{"formula": "Ti2PTe2", "sg": "R-3m, No. 166", "xc": "r2SCAN+rVV10", "mean Bader charge (Ti) [e]": 1.48, "mean Bader charge (P) [e]": -1.66, "mean Bader charge (Te) [e]": -0.65}
{"formula": "Lu5Zr2TiN8", "sg": "C2/m", "case": "(100) surface", "xc": "GGA-PBEsol", "surface energy [J/m²]": 1.41}
{"formula": "ordered Cd0.375Hg0.25Zn0.375S", "sg": "P3m1, No. 156", "xc": "GGA-PBEsol", "lowest optical phonon at the zone centre (negative if imaginary) [cm⁻¹]": 17.79}
{"formula": "LaNi2SnN", "sg": "Cmcm", "xc": "r2SCAN meta-GGA", "states at the Fermi level per eV per atom of its element (La 5d)": 0.35, "states at the Fermi level per eV per atom of its element (La 4f)": 0.087, "states at the Fermi level per eV per atom of its element (Ni 3d)": 0.69, "states at the Fermi level per eV per atom of its element (Sn 5s)": 0.030, "states at the Fermi level per eV per atom of its element (Sn 5p)": 0.42, "states at the Fermi level per eV per atom of its element (N 2p)": 0.36}
{"formula": "MgNH", "sg": "P6/m, No. 175", "case": "substitutional Nd impurity at the Mg site (Nd_Mg), 6j site at (0.07, 0.43, 0)", "xc": "r2SCAN with HSE06 band edges", "remark": "4f levels left out", "transition level above valence band (+1/0) [eV]": 3.39, "transition level below conduction band (+1/0) [eV]": 0.12}
{"formula": "rubidium lead oxide (Rb2PbO2)", "sg": "P-1, No. 2", "xc": "r2SCAN+rVV10", "elastic constant (C11) [GPa]": 54.1, "elastic constant (C12) [GPa]": 15.8, "elastic constant (C13) [GPa]": 20.7, "elastic constant (C22) [GPa]": 34.6, "elastic constant (C23) [GPa]": 14.2, "elastic constant (C33) [GPa]": 35.6}
{"formula": "TaCl4", "sg": "C2/m", "case": "at 600 K", "xc": "r2SCAN+rVV10", "lattice thermal conductivity within one 100 nm grain (a) [W/(m K)]": 0.34, "lattice thermal conductivity within one 100 nm grain (b) [W/(m K)]": 3.2, "lattice thermal conductivity within one 100 nm grain (c) [W/(m K)]": 0.38}
{"formula": "hexagonal NbN(10-10)/Au(100), fit 2", "xc": "r2SCAN+rVV10", "work of separation [J/m²]": 1.46, "shortest distance across [Å]": 2.26, "contact potential [eV]": 0.409}
{"formula": "ordered RbNa0.5Li0.5ZnSe2", "sg": "C222, No. 21", "xc": "HSE06 hybrid DFT", "calculated band gap [eV]": 2.55}
{"formula": "CuP4O11", "sg": "P-1, No. 2", "xc": "r2SCAN meta-GGA", "shear modulus [GPa]": 28.8, "Young's modulus [GPa]": 67.4, "Poisson ratio": 0.17, "density [g/cm³]": 3.06, "hydrostatic bulk modulus [GPa]": 32.9, "universal anisotropy index": 0.86}
{"formula": "bismuth copper oxide (BiCu7O12)", "sg": "Im-3, No. 204", "xc": "r2SCAN meta-GGA", "net magnetic moment [μB per atom]": 0.00}
{"formula": "calcium uranium fluoride (CaUF6)", "sg": "Fm-3m, No. 225", "xc": "HSE06 hybrid DFT", "calculated band gap [eV]": 3.62}
{"formula": "Hf3Fe2In", "sg": "P4/mmm", "xc": "r2SCAN with spin–orbit coupling", "spin magnetisation [T]": 0.17}
{"formula": "Ti2Si", "sg": "I4/mcm", "case": "(100) surface, ending in Ti over Si", "xc": "r2SCAN meta-GGA", "work function [eV]": 2.94}
{"formula": "Mg5Cu3", "sg": "P4/mmm", "xc": "r2SCAN meta-GGA", "volume [Å³ per atom]": 16.9}
{"formula": "copper gallium oxide (CuGa2O4)", "sg": "I41/amd, No. 141", "xc": "r2SCAN shifted to the HSE06 gap", "onset of direct absorption at 1 per μm [eV]": 3.09, "calculated onset above band gap [eV]": 0.01, "onset of direct absorption at 10 per μm [eV]": 3.18, "direct absorption at 589 nm [per μm]": 0.00, "efficiency of an ideal solar cell 0.5 μm thick by direct absorption [%]": 3.6}